First-principles data

Compound  Symmetry  System  Functional  Remark  Result
GaInTi₆  Pm3̄, No. 200  -  r2SCAN meta-GGA  -  density of states at the Fermi level 1.07 per eV per atom
glassy La₂₀Al₂₀O₆₀  -  Fe at the Al position (Fe_{Al}), site-averaged  HSE06 hybrid DFT  this method missed its lab check; a learned potential made the glass  vertical charge transition level above the VBM, charge -2 to -1 3.31 eV; vertical (Franck–Condon) -2 → -1 transition level below the CBM 1.96 eV
Fr2MgF4  I4/mmm  (100) surface, 10.5 Å film  HSE06 hybrid DFT  -  surface energy γ 0.3 J/m²
glassy 54In₂O₃–23Ga₂O₃–23SnO₂ (mol%)  -  -  r²SCAN+rVV10  a learned potential made the glass  ion-clamped dielectric constant 4.26; static dielectric constant 15.0